* CrV2MoN4 (P-3m1), +2% biaxial strain in the (0001) plane: PBEsol+DMFT electronic heat capacity coefficient γ 12.296 mJ/(mol K²)
* MgAg9In2 (P4/mmm, #123): r2SCAN meta-GGA energy above hull 7 meV/atom, cohesive energy 2.77 eV/atom, states at Fermi level 0.26 per eV per atom, unenhanced Sommerfeld coefficient 7.3 mJ/(mol K²), density 9.39 g/cm³
* NiBi2 with 1 of 8 Ni atoms replaced by Co: r2SCAN meta-GGA volume change on forming from the elements -13.87 %, heat of formation 0.0478 eV/atom, energy above competing phases 0.0478 eV/atom
* RuNiAl2 (Cmmm, #65): PBEsol+DMFT electronic heat capacity coefficient γ 2.364 mJ/(mol K²)
* MoRuRhPt (Pmmm, #47): r2SCAN meta-GGA energy above hull 77 meV/atom, cohesive energy 5.94 eV/atom, states at Fermi level 0.90 per eV per atom, unenhanced Sommerfeld coefficient 8.52 mJ/(mol K²), density 14.31 g/cm³, formation energy with spin-orbit coupling -0.182 eV/atom
* YRuIn2 (Cmcm, #63): r2SCAN meta-GGA energy above hull 29 meV/atom, cohesive energy 4.23 eV/atom, states at Fermi level 0.45 per eV per atom, unenhanced Sommerfeld coefficient 4.20 mJ/(mol K²), density 8.01 g/cm³
* ZrCo2Sn2 (Pmmn, #59): r2SCAN meta-GGA energy above hull 84 meV/atom, cohesive energy 4.57 eV/atom, states at Fermi level 0.33 per eV per atom, unenhanced Sommerfeld coefficient 3.85 mJ/(mol K²), density 8.38 g/cm³, formation energy with spin-orbit coupling -0.233 eV/atom
* Ag14Mn2Se9 (P-3, #147): r2SCAN meta-GGA energy above hull 47 meV/atom, cohesive energy 2.99 eV/atom, states at Fermi level 0.008 per eV per atom, unenhanced Sommerfeld coefficient 0.47 mJ/(mol K²), density 6.87 g/cm³
* La2PdAl10 (I4/mmm): r2SCAN meta-GGA energy above hull 0.0 meV/atom, cohesive energy 4.17 eV/atom, states at Fermi level 0.25 per eV per atom, unenhanced Sommerfeld coefficient 7.5 mJ/(mol K²), density 4.13 g/cm³
* MgRh2Si(110) surface (Fm-3m, #225), film thickness 4.2 Å: PBEsol+DMFT electronic heat capacity coefficient γ 4.204 mJ/(mol K²)
* UCoGa5 (P4/mmm, #123): r2SCAN meta-GGA vibrational entropy (50 K) 23.8 J/(mol K), vibrational entropy (100 K) 83.3 J/(mol K), vibrational entropy (200 K) 179.9 J/(mol K), vibrational entropy (298 K) 244.3 J/(mol K), vibrational entropy (600 K) 363.3 J/(mol K), vibrational entropy (1000 K) 451.5 J/(mol K)
* La2ScAl (P2_1/m, #11): r2SCAN meta-GGA energy above hull 44 meV/atom, cohesive energy 4.10 eV/atom, states at Fermi level 1.11 per eV per atom, unenhanced Sommerfeld coefficient 10.40 mJ/(mol K²), density 5.10 g/cm³
* SnSbP2 (R-3m): r2SCAN meta-GGA energy above hull 123 meV/atom, cohesive energy 3.05 eV/atom, states at Fermi level 0.47 per eV per atom, unenhanced Sommerfeld coefficient 4.40 mJ/(mol K²), density 5.77 g/cm³, formation energy with spin-orbit coupling 0.101 eV/atom
* YbAl3AmO7 (Cmm2, #35): r2SCAN meta-GGA energy above hull 0.0 meV/atom, cohesive energy 6.24 eV/atom, states at Fermi level 0.87 per eV per atom, unenhanced Sommerfeld coefficient 24.6 mJ/(mol K²), density 6.56 g/cm³, formation energy with spin-orbit coupling -3.328 eV/atom
* amorphous Sb11Se82S7: r2SCAN+rVV10 (remark: a learned potential made the glass) vibrational entropy at 300 K 5.30 k_B per atom, zero-point energy 24.6 meV/atom
* EuIrP (P2_13, #198): r2SCAN meta-GGA vibrational entropy (50 K) 15.9 J/(mol K), vibrational entropy (100 K) 42.3 J/(mol K), vibrational entropy (200 K) 80.7 J/(mol K), vibrational entropy (298 K) 106.8 J/(mol K), vibrational entropy (600 K) 156.6 J/(mol K), vibrational entropy (1000 K) 194.4 J/(mol K)